Calculated properties

According to HSE06 + SOC, negative charge carriers (e⁻) in hashemite (BaCrO4) (remark: The electrons are so heavy that they may hop rather than move in bands, which the calculation assumes) has a highest power factor over relaxation time (300 K) of 13 ×10¹⁰ W/(m K² s), a highest power factor over relaxation time (600 K) of 15 ×10¹⁰ W/(m K² s) and a highest power factor over relaxation time (900 K) of 14 ×10¹⁰ W/(m K² s).